DFT results

PBE0 run on In2GaAl2BAs6 (P1), P1 order with 60% unlike pairs (remark: doubtful: it includes the strain energy of another functional's geometry) finished: ΔE relative to the Cm ordered structure (30% unlike pairs) = -0.921 meV/atom